Simulation summary

compound & symmetry & theory & result \\
\hline
Cs2Rb2KNa3S4 & Fmm2 & DFT (LDA) & cell volume (48 atoms) 1354 Å³ \\
monoclinic Ca$_{4}$PrO(BO$_{3}$)$_{3}$ & No. 8 & HSE06+D3 & unit cell volume 450.7 Å³; number of atoms in the cell 36 \\
ZnPbSn2S2Se2 & P2/m & PET-OMAD-S (machine-learned potential) & unit cell volume (8 atoms) 189.3 Å³ \\
δ′-NbN & No. 194 & SevenNet-l3i5 (machine-learned potential) & volume of the conventional unit cell 44.35 Å³; number of formula units Z 2 \\
orthorhombic Ti$_{3}$Pt$_{5}$ & No. 69 & DFT (r2SCAN) & unit cell volume 488.6 Å³; number of atoms in the cell 32 \\
orthorhombic Al$_{2}$S$_{2}$Se & No. 44 & MACE-MPA-0+D3(BJ) (machine-learned potential) & volume of the unit cell 222.0 Å³; number of formula units Z 2 \\
face-centered cubic Ni & - & EAM (force field) & conventional cell volume (4 atoms) 43.61 Å³; volume per atom 10.90 Å³ \\
hexagonal CaPtP & No. 187 & PET-OMat-S (machine-learned potential) & cell volume 60.92 Å³; number of atoms in the cell 3; volume per atom 20.31 Å³ \\
trigonal CsMnNiCl$_{6}$ & No. 149 & MACE-MPA-0 (machine-learned potential) & cell volume (Z = 1) 279.3 Å³ \\
Co2ScSi2 & I4/mmm & DFT (PBE) & unit cell volume 136.6 Å³; number of formula units Z 2 \\
ZnB2S4 & I-4 & r²SCAN+rVV10 & volume of the unit cell 217.3 Å³; number of formula units Z 2 \\
trigonal PbGe & No. 164 & DFT (PBEsol) & cell volume 252.1 Å³; number of atoms in the cell 8 \\
triclinic MgHg$_{3}$O$_{4}$ & No. 2 & r²SCAN+rVV10 & unit cell volume (80 atoms) 1159 Å³ \\
monoclinic Bi$_{2}$CdS$_{4}$ & No. 12 & MS2 & conventional cell volume 689.1 Å³; number of formula units Z 4 \\
MgZn7O8 & Fm-3m & PBEsol+D3(BJ) & unit cell volume 599.3 Å³; number of atoms in the cell 64 \\
Al2SSe2 & Imm2 & DFT (PBEsol) & unit cell volume (10 atoms) 236.6 Å³ \\